DFT results

| crystal | space group | case | method | remark | E$_{f}$ [eV] |
|---|---|---|---|---|---|
| KNa$_{2}$CuGe$_{3}$Si | Pmn2$_{1}$ | neutral vacancy on the copper sublattice, under copper-rich conditions | r2SCAN | - | 1.09 |
| polar orthorhombic zirconium(IV) oxide | - | neutral vacancy on the oxygen sublattice, under O-rich growth conditions, 4a site at x = 0.23, y = 0.96, z = 0.75 | r2SCAN | - | 6.28 |
| Ca2GaAl2 | C2/m | neutral Ga-on-Al antisite (9-fold site), 30-atom cell, from the pure elements | SevenNet-0 (machine-learned potential) | - | -0.54 |
| Rh3NiB2 | C2/m | neutral B vacancy (6-fold site), 36-atom cell, from the pure elements | HSE06 | doubtful: it includes the strain energy of another functional's geometry | 3.05 |
| MgPd14In | P4/mmm | neutral Pd vacancy (site 3 of 5), 32-atom cell, from the pure elements | r²SCAN+SOC | doubtful: it includes the strain energy of another functional's geometry | 1.45 |
| NaInP | C2/m | neutral P interstitial, 36-atom cell, from the pure elements | PET-OMat-S (machine-learned potential) | - | 0.92 |
| Ge$_{2}$Si$_{3}$C$_{3}$ | Amm2 | neutral germanium self-interstitial, 32-atom host supercell, chemical potentials taken from the elemental phases | WC | doubtful: it includes the strain energy of another functional's geometry | 3.96 |
| disilver sulfide (Ag$_{2}$S) | Cmcm | neutral vacancy on the silver sublattice, under silver-rich conditions | r²SCAN+rVV10 | - | 0.74 |
| SrRhCoSi$_{2}$ | I-4m2 | neutral rhodium-on-cobalt antisite, 25-atom host supercell, chemical potentials taken from the elemental phases | HSE06 | doubtful: it includes the strain energy of another functional's geometry | -2.00 |
| ZrIrSn | P-62c | neutral vacancy on the tin sublattice, under tin-rich conditions | r2SCAN | - | 2.75 |
| Fe$_{2}$Pd$_{7}$ | Fmmm | neutral vacancy on the iron sublattice, under iron-rich conditions | r2SCAN | - | 1.61 |
| TlIn4I5 | Immm | neutral In vacancy (site 2 of 2), 30-atom cell, from the pure elements | HSE06 | doubtful: it includes the strain energy of another functional's geometry | 0.89 |
| Hf$_{5}$S$_{6}$Se$_{2}$Te$_{2}$ | Cm | neutral hafnium self-interstitial, 30-atom host supercell, chemical potentials taken from the elemental phases | rVV10 | doubtful: it relaxed to a cell whose proportions differ from the given one's by over 8% | -0.52 |
| HgCdTeS | Pna2$_{1}$ | neutral vacancy on the cadmium sublattice, under cadmium-rich conditions | r²SCAN+rVV10 | - | 2.71 |
| BiZn2VO6 | P-1 | neutral V vacancy, V-rich | r2SCAN | - | 12.43 |
| KNbO$_{2}$ | P6$_{3}$/mmc | neutral vacancy on the niobium sublattice, under niobium-rich conditions | r2SCAN | - | 3.66 |
| Mo3ReS6Se2 | Pmm2 | Se(i)⁰ center, 24-atom cell, chemical potentials of the pure elements | SOGGA | doubtful: it includes the strain energy of another functional's geometry | 2.02 |
| Ga$_{2}$Al$_{5}$P$_{5}$As$_{2}$ | Cm | neutral arsenic-on-aluminum antisite (site 2 of 5), 28-atom host supercell, chemical potentials taken from the elemental phases | r2SCAN | - | 3.10 |
| Pd3Al | P4/mbm | neutral Pd vacancy (13-fold site), 32-atom cell, Pd-rich | r2SCAN | - | 1.56 |
| WTiC$_{2}$ | Pmm2 | neutral vacancy on the tungsten sublattice, 32-atom host supercell, chemical potentials taken from the elemental phases | PBEsol | - | 4.71 |
| MgZr2Pd9 | P4/mmm | neutral Zr vacancy, 24-atom cell, from the pure elements | SevenNet-0 (machine-learned potential) | - | 3.74 |
| InSiTe$_{3}$ | P-31m | neutral vacancy on the silicon sublattice, under silicon-rich conditions | r²SCAN+rVV10 | - | 1.93 |
| MgLa$_{2}$Sn$_{8}$ | P4/mmm | neutral vacancy on the tin sublattice (site 2 of 3), 33-atom host supercell, chemical potentials taken from the elemental phases | r2SCAN | doubtful | 0.65 |
| Li$_{2}$YScSe$_{4}$ | P2/m | neutral yttrium-on-lithium antisite (site 2 of 2), 32-atom host supercell, chemical potentials taken from the elemental phases | HSE06 | doubtful: it includes the strain energy of another functional's geometry | -0.38 |